First-principles data

Crystal & Space group & System & Functional & Remark & Result & experimental value \\
\hline
amorphous As27Ge23Te36Se14 & - & - & r2SCAN+rVV10 & a learned potential made the glass & density 5.069 g/cm³; Young's modulus 22.319 GPa; mean coordination 2.737; mean bond length 2.560 Å; formation energy 0.029 eV/atom & - \\
lanthanum cobalt oxide & P2$_{1}$/m, No. 11 & - & r2SCAN+U & - & density 6.38 g/cm³; energy above competing phases 43 meV/atom & LaCoO3 (R-3c): density = 7280 kg/m³, or 7.28 g/cm³ (298 K, theoretical density from lattice constants) \\
amorphous Sn$_{0.41}$In$_{0.33}$Al$_{0.26}$O$_{1.705}$ & - & - & r2SCAN+rVV10 & a learned potential made the glass & density 6.071 g/cm³; Young's modulus 131.601 GPa; mean coordination of the cations 5.565; mean bond length 2.043 Å; formation energy -2.113 eV/atom & - \\
MnP-type vanadium monoarsenide & - & no spin & r2SCAN+rVV10 & - & density 6.96 g/cm³; cohesive energy 4.59 eV/atom; states at Fermi level 0.406 per eV per atom & VAs (Pnma): density = 6.28 g/cm³ \\
Ag₂S₃SnTeZn & Cm, no. 8 & - & r2SCAN+rVV10 & - & density 5.30 g/cm³; energy above competing phases 78 meV/atom; cohesive energy 3.27 eV/atom & - \\
amorphous Zn$_{0.69}$In$_{0.24}$W$_{0.07}$O$_{1.26}$ & - & - & r2SCAN+rVV10 & a learned potential made the glass & density 6.15 g/cm³ & - \\
ZnMn$_{2}$WO$_{6}$ & R3, No. 146 & - & r2SCAN+U+rVV10 & - & density 6.81 g/cm³ & - \\
amorphous Sn11Te89 & - & - & r2SCAN+rVV10 & a learned potential made the glass & density 5.932 g/cm³; Young's modulus 22.384 GPa; mean coordination 2.673; mean bond length 2.934 Å; formation energy 0.056 eV/atom & - \\
cubic hafnium dioxide & Fm-3m, No. 225 & - & r²SCAN & - & density 10.80 g/cm³; energy above competing phases 81 meV/atom; cohesive energy 7.74 eV/atom & density = 10.3 g/cm³ (fluorite, high-temperature phase); HfO2 (monoclinic, P21/c): cohesive energy = 7.81 eV per atom (atomization enthalpy at 298 K, thermochemical cycle) \\
2H-vanadium(IV) selenide & P6$_{3}$/mmc, No. 194 & - & r2SCAN+rVV10 & - & density 5.64 g/cm³; energy above competing phases 6 meV/atom; cohesive energy 4.30 eV/atom & - \\
amorphous Y93Hf7 oxide & - & - & r2SCAN+rVV10 & a learned potential made the glass & density 5.50 g/cm³ & - \\
URu₂Zn₂₀ & Fd3̄m, no. 227 & - & r²SCAN & - & density 8.27 g/cm³ & - \\